DFT results

According to r2SCAN, the (010) facet of monoclinic Ga2Ag5 (C2/c) has a surface energy of 0.74 J m-2. According to r2SCAN+rVV10, the (201) surface of BaZr(AsO4)2 (C2/m) has a surface energy of 0.72 J m-2. According to r2SCAN, the (110) surface of Al2IrO6 (P42/mnm) has a surface energy of 1.00 J m-2. At the r2SCAN+rVV10 level, the (211) facet of tetragonal Al2SiTe (I-42d) shows a surface energy of 0.89 J m-2. At the SG4 level, the (110) surface of CaNiGa2 (Cmcm) (7.4 Å film) (remark: doubtful: it includes the strain energy of another functional's geometry) shows a surface energy of 1.29 J m-2. At the HISS level, the (100) surface of Si2CSn (Fmm2) (5.5 Å film) (remark: doubtful: it includes the strain energy of another functional's geometry) shows a surface energy of 1.26 J m-2. According to r2SCAN+rVV10, the (10-10) facet of trigonal In2CdAs2Te (P3m1) has a surface energy of 0.72 J m-2. At the HSE06 level, the (010) facet of orthorhombic GaInAs2 (Pmc21) (t_film = 7.2 Å) shows a surface energy of 0.51 J m-2. According to r2SCAN, the (332) surface of Y4C3 (I-43d) (remark: may be polar) has a surface energy of 1.53 J m-2. According to r2SCAN, the (100) facet of monoclinic Al2Pd3Hf3 (C2/m) has a surface energy of 1.71 J m-2. At the r2SCAN level, the (310) facet of tetragonal Y5SiS4 (I4/m) shows a surface energy of 0.74 J m-2. According to r2SCAN, the (011) facet of orthorhombic ScSbTe3 (Fddd) has a surface energy of 0.24 J m-2.